First-principles data

YHf2Zr3N6 (space group C2/m) / r2SCAN / N 2p orbital occupancy per atom 4.1 / EF-referenced center of mass of the occupied N 2p partial DOS -5.22 eV
AgBiSF2 (space group Cmcm) / r2SCAN / S 3p orbital occupancy per atom 4.7 / occupied S 3p band centre relative to the VBM -2.34 eV / F 2p orbital occupancy per atom 5.6 / occupied F 2p band centre relative to the VBM -3.84 eV
Sr2Pd3AlSn4 (space group P-4m2) / r2SCAN / Pd 4d orbital occupancy per atom 9.4 / EF-referenced center of mass of the occupied Pd 4d partial DOS -3.22 eV / Al 3p orbital occupancy per atom 2.2 / EF-referenced center of mass of the occupied Al 3p partial DOS -3.61 eV / Sn 5s orbital occupancy per atom 1.4 / EF-referenced center of mass of the occupied Sn 5s partial DOS -7.56 eV
SrPd6Al4 (space group P-6m2) / r2SCAN / Pd 4d orbital occupancy per atom 9.4 / EF-referenced center of mass of the occupied Pd 4d partial DOS -3.53 eV / Al 3p orbital occupancy per atom 2.1 / EF-referenced center of mass of the occupied Al 3p partial DOS -3.48 eV
LaYMn4Si4 (space group P4/mmm) / r2SCAN / La 5d orbital occupancy per atom 2.4 / EF-referenced center of mass of the occupied La 5d partial DOS -2.84 eV / La 4f orbital occupancy per atom 0.2 / EF-referenced center of mass of the occupied La 4f partial DOS -1.84 eV / Y 4d orbital occupancy per atom 2.2 / EF-referenced center of mass of the occupied Y 4d partial DOS -2.90 eV
CsLiMg2Cl6 (space group C2/c) / r²SCAN+rVV10 / Cs 5p orbital occupancy per atom 6.0 / occupied Cs 5p band centre relative to the VBM -5.65 eV / Cl 3p orbital occupancy per atom 5.8 / occupied Cl 3p band centre relative to the VBM -1.24 eV
Zn3GaAlSe6 (space group R3) / r2SCAN / Se 4p orbital occupancy per atom 4.8 / occupied Se 4p band centre relative to the VBM -2.44 eV
C12H18F12FeN6Sb2 (space group R-3) / r²SCAN+rVV10 / F 2p orbital occupancy per atom 5.6 / occupied F 2p band centre relative to the VBM -4.87 eV